First-principles data

* CuGaSeS (space group Cc), at 300 K: r2SCAN meta-GGA a-axis lattice thermal conductivity of a single 100 nm grain 3.0 W m-1 K-1, b-axis lattice thermal conductivity of a single 100 nm grain 2.9 W m-1 K-1, intragranular κ_lat along the c axis (grain size 100 nm) 3.2 W m-1 K-1